Ca-Au-Al compound CaAuAl [Pnma] by a learned potential, quasi-harmonic to first order, at constant pressure, on a structure that the potential relaxed and DFT didn't => heat capacity at constant pressure at 300 K by a learned potential 72.3 J/(mol K)
Mg₂Ir₄PdSiB₂ [P4/mbm] by a learned potential, quasi-harmonic to first order, at constant pressure, on a structure that the potential relaxed and DFT didn't => heat capacity at constant pressure at 300 K by a learned potential 219 J/(mol K)
Ti₄CO₂N [R-3m] by PET-OMat, quasi-harmonic to first order, at constant pressure (on a structure that the potential relaxed and DFT didn't) => heat capacity at constant pressure at 300 K by a learned potential 156.0 J/(mol K)
gallium borate (GaBO3) [R-3c] by PET-OMAD, quasi-harmonic to first order, at constant pressure (on a structure that the potential relaxed and DFT didn't) => heat capacity at constant pressure at 300 K by a learned potential 80.0 J/(mol K)
sodium silver phosphide Na₂AgP [Cmcm] by PET-OMAD, quasi-harmonic to first order, at constant pressure (on a structure that the potential relaxed and DFT didn't) => heat capacity at constant pressure at 300 K by a learned potential 97.2 J/(mol K)
Zr₂PN [P6₃/mmc] by PET-MAD, quasi-harmonic to first order, at constant pressure (on a structure that the potential relaxed and DFT didn't) => heat capacity at constant pressure at 300 K by a learned potential 87.2 J/(mol K)
hafnium oxide Hf₂O [P-3m1] by PET-OMAD, quasi-harmonic to first order, at constant pressure (on a structure that the potential relaxed and DFT didn't) => heat capacity at constant pressure at 300 K by a learned potential 69.3 J/(mol K)
thorium monocarbide (ThC) [Fm-3m] by PET-OMat, quasi-harmonic to first order, at constant pressure (on a structure that the potential relaxed and DFT didn't) => heat capacity at constant pressure at 300 K by a learned potential 46.2 J/(mol K) [experiment: heat capacity 44 J/(mol K) (rock-salt, 298 K)]